Simulation summary

At the r2SCAN+U+rVV10 level, Cl6CrMnTl (No. 149) shows an energy above hull (E_hull) of 35 meV per atom, a ρ of 3.58 g cm⁻³ and a formation energy per atom including spin-orbit coupling of -1.402 eV/atom.